Computed values

[PBE] rhombohedral AlBiO₃: volume of the conventional unit cell (hexagonal axes, 30 atoms) = 342.7 Å³
[PBE+D3(BJ)] ordered In₀.₂₅Ga₀.₇₅Se [P3m1, #156]: volume of the conventional unit cell = 409.9 Å³, number of atoms in the cell = 16
[r2SCAN] Hf₂N₂Se [Immm, #71]: volume of the conventional unit cell (10 atoms) = 173.4 Å³, volume per atom = 17.34 Å³
[r2SCAN] Ru₃₆La₁₂Si₂₃N [P6̄m2, #187]: volume of the conventional unit cell = 1189 Å³, number of atoms in the cell = 72, volume per atom = 16.51 Å³
[PBE] Zn₃Cd₄Se₇ [Imm2, #44]: volume of the conventional unit cell (Z = 2) = 756.2 Å³
[PBEsol] InTlCd₄Sr₂ [R3̄m, #166]: volume of the conventional unit cell (hexagonal axes) = 618.3 Å³, number of formula units Z = 3, volume per atom = 25.76 Å³
[r2SCAN+D4] LiS₂ [Pa3̄, #205]: volume of the conventional unit cell = 217.0 Å³, number of formula units Z = 4, volume per atom = 18.09 Å³
[HSE06] PtRhIn2 [P4/mmm]: volume of the conventional unit cell (4 atoms) = 67.77 Å³
[r2SCAN] cubic germanium selenide: volume of the conventional unit cell (Z = 4) = 177.2 Å³, volume per atom = 22.16 Å³
[r2SCAN] HfZrTiSe6 [P3m1]: volume of the conventional unit cell = 193.3 Å³, number of atoms in the cell = 9
[r2SCAN] NdLi₂Te₂ [P3̄m1, #164]: volume of the conventional unit cell (15 atoms) = 400.2 Å³, volume per atom = 26.68 Å³
[r2SCAN+rVV10] KTeF₅ (potassium pentafluorotellurate) [Pbcm, #57]: volume of the conventional unit cell (28 atoms) = 460.0 Å³
[r2SCAN] CGe₆Si [P3m1, #156]: volume of the conventional unit cell (8 atoms) = 157.3 Å³
[PET-OMat-S (machine-learned potential)] TlCo₃Mn₂ [Cmmm, #65]: volume of the conventional unit cell (12 atoms) = 158.1 Å³
[BLYP] orthorhombic cobalt monophosphide: volume of the conventional unit cell (Z = 4) = 98.16 Å³
[LDA] GaInY₂O₆ [R3, #146]: volume of the conventional unit cell (hexagonal axes, 30 atoms) = 370.8 Å³